Q: What does DFT-r2SCAN give for Ag2Hf(PO4)2 (P-3)?
A: The mean net atomic charge of Ag from Bader analysis is 0.76 e, the mean net atomic charge of Hf from Bader analysis is 2.84 e, the mean net atomic charge of P from Bader analysis is 3.89 e and the mean net atomic charge of O from Bader analysis is -1.52 e.